Computed values

Compound & Space group & Functional & Remark & Result & observed \\
\hline
monoclinic Ag₃GeF₇ & Cm & r²SCAN & - & electronic permittivity 2.90; ionic permittivity 7.15; refractive index 1.70; birefringence 0.121; reflectance below the gap 0.068; electronic polarisability 14.2 Å³ per formula unit & - \\
Cs2PtI2Cl4 & I4/mmm & r2SCAN+rVV10 shifted to the HSE06 gap & - & electronic permittivity 20.1; birefringence at long wavelengths 5.127; birefringence at 589 nm 1.739; onset of direct absorption at 1 per μm 0.80 eV; calculated onset above band gap 0.20 eV & - \\
triclinic Al₂CaSi₆O₁₆ & P1 & HSE & - & electronic permittivity 2.26; refractive index 1.50; birefringence 0.019; reflectance below the gap 0.040; electronic polarisability 24.8 Å³ per formula unit & - \\
rhombohedral RuKF₆ & R3̄m & HSE & - & electronic permittivity 2.31; refractive index 1.52; birefringence 0.029; reflectance below the gap 0.043; electronic polarisability 8.66 Å³ per formula unit & - \\
monoclinic Al₁₄Ca₁₁O₃₂ & C2 & HSE & - & electronic permittivity 2.46; refractive index 1.57; birefringence 0.010; reflectance below the gap 0.049; electronic polarisability 67.5 Å³ per formula unit & - \\
MgO2 & Pa-3 & r²SCAN & - & electronic permittivity 2.85; lowest optical vibration at Γ 227 cm⁻¹; highest vibration at Γ, with the longitudinal shift 909 cm⁻¹; mean frequency of the polar vibrations 370 cm⁻¹ & - \\
rhombohedral K₂CdSe₂O₆ & R3̄m & r²SCAN & - & electronic permittivity 3.01; ionic permittivity 5.61; refractive index 1.74; birefringence 0.183; reflectance below the gap 0.072; electronic polarisability 17.0 Å³ per formula unit & - \\
orthorhombic Cd₂K₂Si₂O₇ & C222₁ & PBE0 & - & electronic permittivity 2.68; lowest optical vibration at Γ 43 cm⁻¹; highest vibration at Γ, with the longitudinal shift 1036 cm⁻¹ & - \\
rhombohedral Pb₃Na₆P₄S₁₆ & R3m & HSE & - & electronic permittivity 4.92; refractive index 2.22; birefringence 0.103; reflectance below the gap 0.143; electronic polarisability 92.0 Å³ per formula unit & - \\
trigonal AlPdLiF₆ & P3̄1c & r2SCAN and HSE06 & - & electronic permittivity 2.34; ionic permittivity 3.35; refractive index 1.53; birefringence 0.010; reflectance below the gap 0.044; electronic polarisability 7.22 Å³ per formula unit & - \\
Ca2TiTaO6 & P21/m & r2SCAN+U and HSE06 & - & electronic permittivity 4.44; ionic permittivity 22.2; refractive index 2.11; birefringence 0.060; reflectance below the gap 0.127; electronic polarisability 15.2 Å³ per formula unit & - \\
monoclinic InSeO₃F & P2₁/m & r²SCAN & - & electronic permittivity 3.09; ionic permittivity 4.76; refractive index 1.76; birefringence 0.242; reflectance below the gap 0.075; electronic polarisability 8.84 Å³ per formula unit & - \\
rocksalt KCl & - & HSE06+D3 & - & electronic permittivity 2.26 & electronic permittivity = 2.2 (rock salt) \\
orthorhombic Cd₃SeS₂ & Fdd2 & HSE & - & electronic permittivity 5.47; refractive index 2.34; birefringence 0.002; reflectance below the gap 0.161; electronic polarisability 22.4 Å³ per formula unit & - \\
rhombohedral ZnMg₄Se₅ & R3m & r2SCAN and r2SCAN+rVV10 & - & electronic permittivity 4.64; ionic permittivity 2.58; refractive index 2.15; birefringence 0.032; reflectance below the gap 0.134; electronic polarisability 33.1 Å³ per formula unit & - \\
Ba2V(BO3)2 & C2/m & r2SCAN+U and HSE06 & - & electronic permittivity 3.40; ionic permittivity 7.05; refractive index 1.84; birefringence 0.124; reflectance below the gap 0.088; electronic polarisability 14.9 Å³ per formula unit & - \\
cubic Sr₂Ge & Fm3̄m & r²SCAN & - & electronic permittivity 9.62; ionic permittivity 6.60; refractive index 3.10; birefringence 0.000; reflectance below the gap 0.263; electronic polarisability 19.8 Å³ per formula unit & - \\
orthorhombic ZnBaCl₄ & Pnna & r2SCAN and r2SCAN+rVV10 & - & electronic permittivity 2.90; ionic permittivity 3.65; refractive index 1.70; birefringence 0.045; reflectance below the gap 0.068; electronic polarisability 15.5 Å³ per formula unit & - \\
CaCuP2O7 & P21/c & r2SCAN and HSE06 & - & electronic permittivity 2.83; ionic permittivity 4.82; refractive index 1.68; birefringence 0.059; reflectance below the gap 0.065; electronic polarisability 11.7 Å³ per formula unit & - \\
trigonal HgAs₂ & P3̄m1 & HSE & - & electronic permittivity 12.9; refractive index 3.59; birefringence 0.421; reflectance below the gap 0.318; electronic polarisability 15.4 Å³ per formula unit & - \\
ZnFeSn2O6 & P1 & HSE & - & electronic permittivity 4.05; refractive index 2.01; birefringence 0.061; reflectance below the gap 0.113; electronic polarisability 14.0 Å³ per formula unit & - \\
InI & Cmcm & BLYP & it relaxed far from the starting structure & electronic permittivity 3.34 & electronic permittivity = 7.7 \\
CaMnTi2O6 & P42mc & r2SCAN+U and HSE06 & - & electronic permittivity 5.25; ionic permittivity 71.8; refractive index 2.29; birefringence 0.029; reflectance below the gap 0.154; electronic polarisability 15.1 Å³ per formula unit & - \\
tetragonal Al₂Gd₂SrO₇ & I4/mmm & r2SCAN and HSE06 & - & electronic permittivity 3.82; ionic permittivity 17.5; refractive index 1.95; birefringence 0.005; reflectance below the gap 0.104; electronic polarisability 15.7 Å³ per formula unit & - \\
orthorhombic Ga₅P₃Se₂S & Pmm2 & r²SCAN & - & electronic permittivity 7.84; ionic permittivity 2.86; refractive index 2.80; birefringence 0.040; reflectance below the gap 0.224; electronic polarisability 40.1 Å³ per formula unit & - \\
rhombohedral GaNiF₆ & R3̄ & r2SCAN+U and PBEsol+U & - & electronic permittivity 3.22; ionic permittivity 4.63; refractive index 1.79; birefringence 0.059; reflectance below the gap 0.081; electronic polarisability 9.24 Å³ per formula unit & - \\
monoclinic IrLiK₃O₄ & C2/c & HSE & - & electronic permittivity 3.24; refractive index 1.80; birefringence 0.175; reflectance below the gap 0.082; electronic polarisability 15.0 Å³ per formula unit & - \\
TcO3F & P21/c & r2SCAN and r2SCAN+rVV10 & - & electronic permittivity 3.56; ionic permittivity 3.56; refractive index 1.89; birefringence 0.199; reflectance below the gap 0.094; electronic polarisability 7.15 Å³ per formula unit & - \\
SrMg2MoN4 & Pmn21 & r²SCAN & - & electronic permittivity 5.00; ionic permittivity 5.67; refractive index 2.23; birefringence 0.043; reflectance below the gap 0.146; electronic polarisability 15.9 Å³ per formula unit & - \\
Ba2MgMoO6 & Fm-3m & HSE & - & electronic permittivity 4.31; refractive index 2.08; birefringence 0.000; reflectance below the gap 0.122; electronic polarisability 16.6 Å³ per formula unit & - \\
trigonal Mn₃Si₂Te₆ & P3̄1c & HSE & - & electronic permittivity 9.53; refractive index 3.09; birefringence 0.323; reflectance below the gap 0.261; electronic polarisability 53.1 Å³ per formula unit & - \\
trigonal PdGeTeO₆ & P3̄1c & HSE & - & electronic permittivity 4.47; refractive index 2.11; birefringence 0.060; reflectance below the gap 0.128; electronic polarisability 13.2 Å³ per formula unit & - \\